{"compound": "K2AlF6", "space_group": "No. 164", "system": "under 15 GPa", "method": "DFT (PBEsol)", "elastic tensor component C33 [GPa]": 141.0, "elastic tensor component C44 [GPa]": 30.83, "polycrystalline Poisson's ratio ν (Hill average)": 0.371, "isotropic aggregate VP [km s⁻¹]": 6.328, "polycrystalline transverse sound velocity [km s⁻¹]": 2.869, "Debye temperature (elastic) [K]": 434.7}
{"compound": "VMo5Al2", "space_group": "No. 115", "method": "DFT (PBEsol)", "elastic tensor component C33 [GPa]": 434.1, "elastic tensor component C44 [GPa]": 111.7, "polycrystalline Poisson's ratio ν (Hill average)": 0.267, "isotropic aggregate VP [km s⁻¹]": 6.951, "polycrystalline transverse sound velocity [km s⁻¹]": 3.919, "Debye temperature (elastic) [K]": 530.5}